Formula & Symmetry & Theory & Result \\
\hline
ErNi9In2 & P4/mbm & r2SCAN meta-GGA & mean Bader charge (Er) 1.66 e; mean Bader charge (Ni) -0.28 e; mean Bader charge (In) 0.41 e \\
HfPd3Au2 & Cmmm & r2SCAN meta-GGA & mean Bader charge (Hf) 1.91 e; mean Bader charge (Pd) -0.33 e; mean Bader charge (Au) -0.46 e \\
V14Al & P42/mnm & r2SCAN meta-GGA & mean Bader charge (V) 0.03 e; mean Bader charge (Al) -0.38 e \\
AgC4O2Br2 & P21/c & r2SCAN+rVV10 & mean Bader charge (Ag) 0.66 e; mean Bader charge (C) 0.45 e; mean Bader charge (O) -1.22 e; mean Bader charge (Br) -0.01 e \\
LiSr2Fe2N3 & C2/c & r2SCAN meta-GGA & mean Bader charge (Li) 0.85 e; mean Bader charge (Sr) 1.45 e; mean Bader charge (Fe) 0.63 e; mean Bader charge (N) -1.67 e \\
TiRuF6 & R-3 & r2SCAN+U & mean Bader charge (Ti) 2.51 e; mean Bader charge (Ru) 1.54 e; mean Bader charge (F) -0.67 e \\
La3AlO6 & Cmc21 & r2SCAN meta-GGA & mean Bader charge (La) 2.14 e; mean Bader charge (Al) 2.54 e; mean Bader charge (O) -1.49 e \\
Hf5ZrZn6 & Immm & r2SCAN meta-GGA & mean Bader charge (Hf) 1.06 e; mean Bader charge (Zr) 1.10 e; mean Bader charge (Zn) -1.07 e \\
Ag2PtF6 & R-3 & r2SCAN+rVV10 & mean Bader charge (Ag) 0.83 e; mean Bader charge (Pt) 1.97 e; mean Bader charge (F) -0.60 e \\
K3Ho(PO4)2 & P21/m & r2SCAN meta-GGA & mean Bader charge (K) 0.86 e; mean Bader charge (Ho) 2.31 e; mean Bader charge (P) 3.86 e; mean Bader charge (O) -1.58 e \\
AgAl3 & P-1 & r2SCAN meta-GGA & mean Bader charge (Ag) -0.94 e; mean Bader charge (Al) 0.31 e \\
Rb3HgNp3S8 & C2/m & r2SCAN+rVV10 & mean Bader charge (Rb) 0.82 e; mean Bader charge (Hg) 0.58 e; mean Bader charge (Np) 2.00 e; mean Bader charge (S) -1.13 e \\
As2P & Cm & r2SCAN+rVV10 & mean Bader charge (As) 0.10 e; mean Bader charge (P) -0.19 e \\
C14H16N6O4 & P21 & r2SCAN+rVV10 & mean Bader charge (C) 0.32 e; mean Bader charge (H) 0.06 e; mean Bader charge (O) -1.12 e; mean Bader charge (N) -0.16 e \\
Ba6IrCu2 & Pnnm & r2SCAN meta-GGA & mean Bader charge (Ba) 0.83 e; mean Bader charge (Ir) -2.09 e; mean Bader charge (Cu) -1.43 e \\
Ra2PoO5 & C2/c & r2SCAN meta-GGA & mean Bader charge (Ra) 1.64 e; mean Bader charge (Po) 2.94 e; mean Bader charge (O) -1.24 e \\